Calculated properties

According to DFT-LDA, fcc Ir [Fm-3m] has a volume of the conventional unit cell of 55.48 Å³ and a number of atoms in the cell of 4.
According to DFT (PBE), Rh$_{6}$PbP$_{4}$ [P$\bar{6}$m2] has a volume of the conventional unit cell (Z = 1) of 160.6 Å³.
According to DFT (PBEsol), TiV5Co5Ir [Cm] has a volume of the conventional unit cell (Z = 2) of 293.2 Å³.
At the SevenNet-0 (machine-learned potential) level, TaNb$_{3}$Co$_{12}$ [Pmm2] shows a volume of the conventional unit cell (16 atoms) of 193.1 Å³ and a volume per atom of 12.07 Å³.
At the PBE+U level, Tl$_{2}$MnI$_{6}$O$_{18}$ [R$\bar{3}$] shows a volume of the conventional unit cell (hexagonal axes) of 1358 Å³, a number of formula units Z of 3 and a volume per atom of 16.77 Å³.
At the r2SCAN meta-GGA level, NiRu$_{4}$Al$_{5}$ [P3m1] shows a volume of the conventional unit cell of 138.0 Å³ and a number of formula units Z of 1.
At the DFT (PBE) level, delafossite CuInO$_{2}$ [R$\bar{3}$m] shows a volume of the conventional unit cell (hexagonal axes) of 171.3 Å³ and a number of atoms in the cell of 12.
According to r2SCAN meta-GGA, La2W2O9 [P-1] has a volume of the conventional unit cell (26 atoms) of 350.7 Å³ and a volume per atom of 13.49 Å³.
According to r2SCAN meta-GGA, Pb3Zn3PoO6(PO4)2 [P321] has a volume of the conventional unit cell of 323.8 Å³, a number of formula units Z of 1 and a volume per atom of 14.08 Å³.
According to HSE06 hybrid DFT, Ta8Pb [I4/mmm] has a volume of the conventional unit cell (18 atoms) of 337.1 Å³.
At the DFT-LDA level, Sb [Pm$\bar{3}$m] shows a volume of the conventional unit cell (1 atom) of 28.52 Å³ and a volume per atom of 28.52 Å³.
According to rigid-ion Morse (force field), GeSiO$_{4}$ [C2] has a volume of the conventional unit cell of 422.8 Å³ and a number of formula units Z of 4.
According to r2SCAN meta-GGA, TlRh$_{2}$O$_{4}$ [Pmmn] has a volume of the conventional unit cell of 416.4 Å³, a number of formula units Z of 4 and a volume per atom of 14.87 Å³.
According to GAM, BiInO$_{3}$ [Pnma] has a volume of the conventional unit cell of 291.8 Å³ and a number of atoms in the cell of 20.
At the DFT (PBE) level, alpha-Sn [Fd-3m] shows a volume of the conventional unit cell of 294.4 Å³ and a number of atoms in the cell of 8.
According to HSE06 hybrid DFT, Fe$_{6}$InGe [P4/mmm] (remark: doubtful: it relaxed to a cell whose proportions differ from the given one's by over 8%) has a volume of the conventional unit cell (8 atoms) of 109.7 Å³ and a volume per atom of 13.71 Å³.
According to HSE06 hybrid DFT, Ba$_{2}$Sr$_{2}$Se$_{3}$Te [I4/mmm] has a volume of the conventional unit cell (16 atoms) of 571.7 Å³.
At the PBE+U level, CaTlVO$_{4}$ [P2$_{1}$2$_{1}$2$_{1}$] shows a volume of the conventional unit cell (28 atoms) of 457.8 Å³.
At the r2SCAN meta-GGA level, cooperite (PtS) shows a volume of the conventional unit cell of 74.68 Å³, a number of formula units Z of 2 and a volume per atom of 18.67 Å³.
At the r2SCAN meta-GGA level, NaTa$_{10}$Nb$_{4}$W$_{7}$Bi$_{2}$ [P4/mmm] shows a volume of the conventional unit cell (24 atoms) of 441.1 Å³.
According to r2SCAN+rVV10, KZnInBr$_{4}$ [P2$_{1}$/m] has a volume of the conventional unit cell of 443.8 Å³ and a number of formula units Z of 2.
At the DFT (PBEsol) level, Ca2SeF2 [I4/mmm] (remark: doubtful: it relaxed to a cell whose proportions differ from the given one's by over 8%) shows a volume of the conventional unit cell (10 atoms) of 171.2 Å³.
According to DFT (PBEsol), TiTaCN [R-3m] has a volume of the conventional unit cell (hexagonal axes, Z = 6) of 245.3 Å³ and a volume per atom of 10.22 Å³.
According to r2SCAN meta-GGA, LiMoSe$_{2}$ [P$\bar{1}$] has a volume of the conventional unit cell of 283.7 Å³ and a number of atoms in the cell of 16.
According to PET-OMat-S (machine-learned potential), spinel Ni$_{3}$O$_{4}$ has a volume of the conventional unit cell (Z = 8) of 574.2 Å³.
At the r2SCAN meta-GGA level, Sc$_{5}$S$_{3}$ [Pnma] shows a volume of the conventional unit cell (32 atoms) of 574.4 Å³.
At the DFT-LDA level, Fe$_{3}$Ni$_{2}$ [P4/mmm] shows a volume of the conventional unit cell of 103.7 Å³ and a number of formula units Z of 2.
According to DFT (PBEsol), CuAu-ordered GaAlN$_{2}$ has a volume of the conventional unit cell of 43.66 Å³ and a number of atoms in the cell of 4.
At the r2SCAN meta-GGA level, Ni$_{2}$RuZnN [P4/mmm] shows a volume of the conventional unit cell of 55.65 Å³ and a number of atoms in the cell of 5.
According to optPBE-vdW, AgCuAl$_{2}$S$_{2}$Te$_{2}$ [C2] has a volume of the conventional unit cell of 399.2 Å³, a number of formula units Z of 2 and a volume per atom of 24.95 Å³.
At the AM05 level, Lu$_{2}$AgC [R$\bar{3}$m] shows a volume of the conventional unit cell (hexagonal axes, Z = 3) of 225.6 Å³.
According to r2SCAN+rVV10, Rb$_{2}$Te$_{5}$ [Cmcm] has a volume of the conventional unit cell (Z = 4) of 1084 Å³.